{"formula": "γ-LiFeO2", "sg": "I41/amd", "xc": "PBEsol+DMFT at 600 K", "magnetic-ion share of the DMFT DOS at the gap edge where that share is smaller (0 if gapless or if a wide band sets the gap) [%]": 35}
{"formula": "BaZn2F6", "sg": "No. 12", "xc": "r²SCAN", "barium 5p occupation number per atom": 5.9, "normalized first moment of the occupied Ba 5p projected density of states about the VBM [eV]": -9.22, "zinc 3d occupation number per atom": 10, "normalized first moment of the occupied Zn 3d projected density of states about the VBM [eV]": -2.80, "fluorine 2p occupation number per atom": 5.8, "normalized first moment of the occupied F 2p projected density of states about the VBM [eV]": -2.31}
{"formula": "Ba2CoWO6", "sg": "Fm-3m", "case": "(100) surface, ending in CoWO4 over O, from the bulk band edges", "xc": "r2SCAN+U", "surface electron affinity χ [eV]": 3.6}
{"formula": "Na2Ga2Se3Te", "sg": "No. 5", "xc": "PBEsol", "lowest ω_opt(Γ) (< 0 if imaginary) [cm^-1]": 41.32, "average ε∞": 6.015, "long-wavelength index of refraction (isotropic average)": 2.453}
{"formula": "Os4Al13", "sg": "No. 12", "case": "(010) facet, terminated by Os4Al13 over Os4Al13", "xc": "r²SCAN", "γ_surf [J/m^2]": 1.8}
{"formula": "SrCaTa2O4N2", "sg": "No. 4", "xc": "HSE06, of the electrons alone, at long wavelengths", "refractive index anisotropy (Δn)": 0.053, "index of refraction": 2.362}
{"formula": "scandium trialuminide (100) on top of body-centered cubic tungsten (110), coincidence cell 2", "xc": "r2SCAN+rVV10", "ideal work of separation (W_sep) [J/m^2]": 4.15, "minimum atom–atom distance between film and substrate [Å]": 2.55, "junction contact potential [eV]": -0.502}
{"formula": "CaScAl", "sg": "P63/mmc", "xc": "r²SCAN", "Re εr at 633 nm wavelength": -3.4, "imaginary permittivity ε″ at 633 nm": 16}
{"formula": "MoPt6In", "sg": "No. 123", "xc": "r²SCAN", "electric field gradient Vzz at Mo [×10²¹ V/m²]": -2.58, "(Vxx − Vyy)/Vzz at the Mo site": 0.00, "Mo quadrupolar coupling constant CQ (absolute value) [MHz]": 1.37, "max. NQR freq. (Mo) [MHz]": 0.411, "electric field gradient Vzz at In [×10²¹ V/m²]": 1.92, "(Vxx − Vyy)/Vzz at the In site": 0.00}
{"formula": "CaF2", "sg": "No. 225", "xc": "LDA", "νTO(Γ) [cm^-1]": 278, "measured": "zone-centre TO phonon = 258 cm⁻¹ (fluorite, far-IR reflectance)"}
{"formula": "MgVRuIr", "sg": "No. 216", "xc": "r²SCAN", "bulk modulus B [GPa]": 226}
{"formula": "orthorhombic SrSnO3", "sg": "Pnma", "case": "N on O's site, site 8d at 0.22 0.54 0.72", "xc": "r2SCAN with HSE06 band edges", "300 K emission peak width (FWHM) for capture of a VBM hole by the -1 charge state [eV]": 0.59}
{"formula": "KIBr", "sg": "No. 139", "xc": "r2SCAN+rVV10 shifted to the HSE06 gap", "no(589 nm)": 1.69, "refractive index nc at 589 nm": 3.15}
{"formula": "Ca2Ni6P5", "sg": "I4/mmm", "xc": "r²SCAN", "cell volume per atom [Å^3/atom]": 13}
{"formula": "YAuSb2", "sg": "No. 129", "xc": "r²SCAN", "interband contribution to ε2 at 3 eV": 16, "interband contribution to ε2 at 5 eV": 6.7}
{"formula": "HfTiCoIn", "sg": "No. 99", "case": "-1% uniaxial strain parallel to [110]", "xc": "PBEsol", "⟨ε⊥⟩ [%]": 0.480}
{"formula": "SrCaMn2O6", "sg": "No. 65", "xc": "r2SCAN+U", "hull distance [meV atom⁻¹]": 50, "density [g/cm3]": 5.19}
{"formula": "UAu2", "sg": "No. 63", "xc": "r²SCAN", "remark": "doubtful: it includes the strain energy of another functional's geometry", "formation energy [eV per atom]": -0.3}
{"formula": "ordered chalcopyrite ZnSnP2", "xc": "r²SCAN", "electronic contribution to the dielectric constant from r2SCAN": 10.52, "measured": "electronic permittivity = 8.08 (chalcopyrite, 300 K)"}
{"formula": "Bi5Al3Br12", "sg": "R-3c", "xc": "r²SCAN", "cell volume per atom [Å^3/atom]": 35}
{"formula": "Ca2AuO2Br", "sg": "No. 166", "xc": "r²SCAN", "cell volume per atom [Å^3/atom]": 20}
{"formula": "amorphous Ta65Al35 oxide", "xc": "r2SCAN+rVV10", "remark": "a learned potential made the glass; this method failed its lab check; its conductivities tend to be low", "Allen–Feldman κ at 600 K [W m⁻¹ K⁻¹]": 0.873}
{"formula": "La2Sc2Mg15", "sg": "No. 166", "xc": "r²SCAN", "density of states at the Fermi level [per eV per atom]": 0.67}
{"formula": "L21 Co2ZnGe", "case": "(111) facet, terminated by half a plane of Co over Zn", "xc": "r²SCAN", "E_vac − EF [eV]": 4.6}
{"formula": "TlPtF6", "sg": "R-3", "xc": "r²SCAN", "hull distance [meV atom⁻¹]": 9, "cohesive energy per atom [eV per atom]": 3.34, "density [g/cm3]": 6.65, "ΔHf (incl. SOC) [eV per atom]": -1.707}
{"formula": "CaSnTe2", "sg": "No. 123", "xc": "r2SCAN+rVV10", "rate of change of the band gap with pressure [meV/GPa]": -53.8, "calculated derivative of the band gap with respect to ln V [eV]": 2.39, "calculated rate of change of the minimum vertical gap with the natural logarithm of volume [eV]": 2.39, "bulk modulus [GPa]": 44.4}
{"formula": "tetragonal AgInS2", "case": "Ag(i) defect, at the chemical potential limit most favorable to the defect", "xc": "r2SCAN with HSE06 band edges", "defect formation energy at the valence band maximum (q = +1) [eV]": -0.11, "defect formation energy at the valence band maximum (q = 0) [eV]": 1.33}
{"formula": "Na4CaU3N8", "sg": "No. 166", "xc": "r²SCAN", "hull distance [meV atom⁻¹]": 0.0, "cohesive energy per atom [eV per atom]": 5.00, "density [g/cm3]": 6.80, "ΔHf (incl. SOC) [eV per atom]": -1.217}
{"formula": "PdAuF5", "sg": "No. 15", "xc": "r²SCAN", "remark": "has imaginary modes", "most negative phonon frequency [cm^-1]": -75, "phonon cut-off frequency ν_max [cm^-1]": 539, "frequency of the highest longitudinal optical (LO) mode at the Γ point [cm^-1]": 539}
{"formula": "PtSiSb", "sg": "Pbca", "case": "C on Sb's site, in the growth that favours it most", "xc": "r2SCAN with HSE06 band edges", "defect formation energy at the valence band maximum (q = 0) [eV]": 5.62, "defect formation energy at the valence band maximum (q = -1) [eV]": 5.62}
{"formula": "Li2Ge", "sg": "No. 63", "xc": "HSE06", "density of states within about 0.2 eV of the Fermi energy [states/eV per atom]": 0.189, "polycrystalline shear modulus in the Voigt-Reuss-Hill approximation [GPa]": 23.07, "VRH Young's modulus [GPa]": 57.60, "Voigt-Reuss-Hill Poisson ratio ν_VRH": 0.248, "aggregate compressional wave velocity VP [km/s]": 4.712, "speed of sound (shear waves, polycrystal) [km/s]": 2.727}
{"formula": "MgAgSb", "sg": "I-4c2", "case": "Sr on Ag's site, site 8e at 0.28 0.28 0.25, in the growth that favours it most", "xc": "r2SCAN with HSE06 band edges", "remark": "further charges may be stable", "defect formation energy at mid-gap [eV]": 2.36}